DFT results

Compound  Space group  Case  Theory  Result
clausthalite (PbSe)  -  Se on the Pb site, Δμ at the growth limit of lowest defect ΔH_f  r²SCAN+rVV10 with HSE06 band edges  formation energy with Fermi level at valence band top (charge +1) 1.52 eV; formation energy with Fermi level at valence band top (charge 0) 1.39 eV; formation energy with Fermi level at valence band top (charge -2) 1.75 eV
ZrSnS₂  P6₃/mmc  -  r2SCAN meta-GGA  field gradient Vzz (Zr) -4.88 ×10²¹ V/m²; field gradient's asymmetry (Zr) 0.00; quadrupole coupling size (Zr) 20.8 MHz; highest NQR line (Zr) 6.23 MHz; field gradient Vzz (Sn) 12.6 ×10²¹ V/m²; field gradient's asymmetry (Sn) 0.00